Q: What does r²SCAN give for ZrNb2O6 (space group P42/mnm)?
A: The volume of the unit cell is 219.6 Å³, the number of atoms in the cell is 18 and the volume per atom is 12.20 Å³.